Compound, Space group, Method, Result
Cd3ZnS4, R-3m, DFT (PBEsol), unit cell volume (hexagonal axes) 449.7 Å³; number of formula units Z 3
HfFe₄As₂, #136, r2SCAN meta-GGA, unit cell volume (14 atoms) 194.6 Å³; volume per atom 13.90 Å³
Zn₆B₂C₃O₃, #25, DFT-LDA, unit cell volume 153.6 Å³; number of atoms in the cell 14; volume per atom 10.97 Å³
La2Sc2Mg15, R-3m, r2SCAN meta-GGA, "unit cell volume (hexagonal axes, 57 atoms) 1436 Å³; volume per atom 25.20 Å³"